First-principles data

When Au6ZnGa [Cmmm] is calculated with vdW-DF3-opt2 (remark: doubtful: it includes the strain energy of another functional's geometry), the E − E(Fmmm ordering) is -0.583 meV per atom.